DFT results

Formula & Symmetry & Method & Result \\
\hline
TaNiS5 & Cmcm & r2SCAN+rVV10 & nickel 3d density of states at the Fermi energy per eV per nickel atom 0.14; tantalum 5d density of states at the Fermi energy per eV per tantalum atom 0.046; sulfur 3p density of states at the Fermi energy per eV per sulfur atom 0.25 \\
iron vanadium telluride (Fe2VTe4) & C2/m & r2SCAN meta-GGA & iron 3d density of states at the Fermi energy per eV per iron atom 0.58; vanadium 3d density of states at the Fermi energy per eV per vanadium atom 0.72; tellurium 5s density of states at the Fermi energy per eV per tellurium atom 0.009; tellurium 5p density of states at the Fermi energy per eV per tellurium atom 0.30 \\
intermetallic Sc11Ir4 & Fm-3m & r2SCAN meta-GGA & scandium 3d density of states at the Fermi energy per eV per scandium atom 0.82; iridium 5d density of states at the Fermi energy per eV per iridium atom 0.095 \\
indium antimonide (InSb3) & Amm2 & r2SCAN+rVV10 & indium 5s density of states at the Fermi energy per eV per indium atom 0.073; indium 5p density of states at the Fermi energy per eV per indium atom 0.13; antimony 5s density of states at the Fermi energy per eV per antimony atom 0.030; antimony 5p density of states at the Fermi energy per eV per antimony atom 0.25 \\